{"formula": "K2Fe(SO4)2·6H2O", "sg": "P2_1/c", "xc": "r²SCAN+U", "sulfur electric field gradient (Vzz) [×10²¹ V/m²]": -0.78, "electric field gradient asymmetry η at the sulfur nucleus": 0.28, "magnitude of e²qQ/h at the S site [MHz]": 1.32, "highest pure quadrupole resonance frequency of sulfur [MHz]": 0.667}
{"formula": "rhenium monosilicide (ReSi)", "sg": "P2_13", "xc": "rVV10", "ΔHf [eV atom⁻¹]": -0.17, "lab value": "formation enthalpy = -42.6 kJ/mol (298 K)"}
{"formula": "Hf2TiC3", "sg": "Pnma", "xc": "DFT-r2SCAN", "bare intraband plasma frequency ħω_p [eV]": 3.37, "lowest of the three principal unscreened plasma energies [eV]": 3.29, "lowest plasmon energy ħω_pl [eV]": 16.57, "solar absorptance of an opaque sample [%]": 51, "visible light transmittance of a 10 nm film [%]": 30, "width of the hyperbolic region [eV]": 0.00}
{"formula": "Cs6TlSb3", "sg": "P2_1/m", "xc": "r²SCAN+rVV10", "formation energy relative to the convex hull [meV atom⁻¹]": 0.0, "energy of cohesion [eV atom⁻¹]": 2.13, "calculated density [g cm⁻³]": 4.99, "SOC-corrected formation energy [eV atom⁻¹]": -0.594}
{"formula": "Rb2EuP4O12", "sg": "I-4", "xc": "DFT-HSE06", "calculated energy gap [eV]": 2.89}
{"formula": "Ba6PtS5", "sg": "C2/m", "xc": "r²SCAN+rVV10", "second-order elastic constant C46 [GPa]": 12.1}
{"formula": "NaMgNpCl6", "sg": "P-31c", "xc": "r²SCAN+U", "average atomic basin volume of sodium from Bader analysis [Å3]": 10.0, "average atomic basin volume of magnesium from Bader analysis [Å3]": 5.5, "average atomic basin volume of neptunium from Bader analysis [Å3]": 21.5, "average atomic basin volume of chlorine from Bader analysis [Å3]": 33.9}
{"formula": "Pb2(OH)2BrCl", "sg": "Cm", "xc": "r²SCAN shifted to the HSE06 gap + SOC", "E_onset (direct absorption, α = 1/μm) [eV]": 3.25, "calculated onset energy in excess of the band gap Eg [eV]": 0.04, "E_onset (direct absorption, α = 10/μm) [eV]": 4.00, "optical absorption coefficient for vertical transitions at a wavelength of 589 nm [per μm]": 0.00, "limiting efficiency of a 0.5-micrometre-thick solar cell based on the direct absorption spectrum [%]": 2.4}
{"formula": "CaAg2NpS4", "sg": "I-4m2", "xc": "DFT-r2SCAN", "electron effective mass m* [m_0]": 3.20}
{"formula": "lead(II) fluoride (PbF2)", "sg": "P4_12_12", "xc": "DFT-r2SCAN", "magnetic moment per atom [μB per atom]": 0.00}
{"formula": "Ba6Ni3O10", "sg": "Immm", "xc": "DFT-r2SCAN", "remark": "the magnetic order is undecided", "magnetic moment per atom [μB per atom]": 0.13}
{"formula": "CdGeN2", "sg": "Pna21", "xc": "DFT-r2SCAN", "ε∞": 6.10, "lowest Γ-point optical vibrational wavenumber [cm^-1]": 89, "highest phonon frequency at Γ with the non-analytical term correction [cm^-1]": 827, "mean infrared-active phonon frequency [cm^-1]": 325}